* Sc3Ni2Zn in P4/mmm: PBEsol+DMFT electronic specific heat coefficient Cel/T 11.112 mJ/(mol K²)
* Ba₂PdZn₃Sn₄ in No. 115: DFT (r2SCAN) energy above the convex hull 51 meV per atom, atomization energy per atom 3.08 eV/atom, N(EF) 0.41 per eV per atom, γ_bare 9.6 mJ/(mol K²), density 6.90 g/cm3, E_form (SOC) -0.516 eV/atom
* Sc3SnB in Pm-3m: r2SCAN, harmonic ratio of the frequencies just above and just below the lowest phonon gap in r2SCAN (1 for a gapless spectrum) 1.35, zero-point energy (r2SCAN) 45.7 meV per atom, harmonic vibrational entropy at 298 K from r2SCAN 137.5 J/(mol K)
* AgVP₂Se₆ in No. 1: r2SCAN+rVV10 vibrational entropy at 50 K 57 J/(mol K), vibrational entropy at 100 K 141 J/(mol K), vibrational entropy at 200 K 268 J/(mol K), vibrational entropy at 298 K 355 J/(mol K), vibrational entropy at 600 K 521 J/(mol K), vibrational entropy at 1000 K 647 J/(mol K)
* Rh3CuZn2 in Cmmm: DFT (r2SCAN) energy above the convex hull 62 meV per atom, atomization energy per atom 4.09 eV/atom, N(EF) 1.03 per eV per atom, γ_bare 14.64 mJ/(mol K²), density 10.61 g/cm3
* LaMg2Ga6 in P6/mmm: DFT (r2SCAN) energy above the convex hull 107 meV per atom, atomization energy per atom 2.99 eV/atom, N(EF) 0.36 per eV per atom, γ_bare 7.74 mJ/(mol K²), density 5.21 g/cm3
* Ru₂VO₆ in No. 136: PBEsol+DMFT electronic specific heat coefficient Cel/T 18.639 mJ/(mol K²)
* LaHfB4 in P6/mmm: DFT (r2SCAN) energy above the convex hull 91 meV per atom, atomization energy per atom 6.55 eV/atom, N(EF) 0.30 per eV per atom, γ_bare 4.20 mJ/(mol K²), density 8.51 g/cm3, E_form (SOC) -0.704 eV/atom
* Mg₂B in No. 160: DFT (r2SCAN) energy above the convex hull 22 meV per atom, atomization energy per atom 3.27 eV/atom, N(EF) 0.30 per eV per atom, γ_bare 2.13 mJ/(mol K²), density 2.08 g/cm3
* Mg₂IrIn in No. 194: DFT (r2SCAN) energy above the convex hull 0.0 meV per atom, atomization energy per atom 3.61 eV/atom, N(EF) 0.45 per eV per atom, γ_bare 4.24 mJ/(mol K²), density 7.70 g/cm3, E_form (SOC) -0.371 eV/atom
* ZrFe₄Al in No. 216: r2SCAN, quasi-harmonic to first order, at constant pressure, with the electrons' part, if any Cp(300 K) from r2SCAN 145.8 J/(mol K)
* Rh₂PtIn in No. 119: DFT (r2SCAN) energy above the convex hull 52 meV per atom, atomization energy per atom 5.02 eV/atom, N(EF) 0.73 per eV per atom, γ_bare 6.88 mJ/(mol K²), density 13.78 g/cm3, E_form (SOC) -0.268 eV/atom
* Y₂Pt₂Ga in No. 71: DFT (r2SCAN) energy above the convex hull 77 meV per atom, atomization energy per atom 5.67 eV/atom, N(EF) 0.50 per eV per atom, γ_bare 5.85 mJ/(mol K²), density 10.26 g/cm3, E_form (SOC) -1.170 eV/atom
* Ba2Re2Rh2As3P in C2, at 4.5 GPa: PBEsol+DMFT electronic specific heat coefficient Cel/T 8.29 mJ/(mol K²)
* ordered Hg₀.₂₅Cd₀.₇₅Te in No. 115: r2SCAN+rVV10 heat capacity at constant volume (50 K) 27.6 J/(mol K), heat capacity at constant volume (100 K) 41.4 J/(mol K), heat capacity at constant volume (200 K) 47.4 J/(mol K), heat capacity at constant volume (298 K) 48.8 J/(mol K), heat capacity at constant volume (600 K) 49.6 J/(mol K), heat capacity at constant volume (1000 K) 49.8 J/(mol K)
* ZrRu₂Ge in No. 123: PET-OMAD-S (machine-learned potential) entropy at 298.15 K 122.48 J/(mol K)